Calculated properties

- rhombohedral lithium indium bismuth chloride (Li2InBiCl6) [R-3, No. 148]: r2SCAN unit cell volume (hexagonal axes) 869.5 Å³, number of formula units Z 3
- tetragonal intermetallic Ta6RuRh [I4/mmm, No. 139]: r2SCAN unit cell volume 269.4 Å³, number of atoms in the cell 16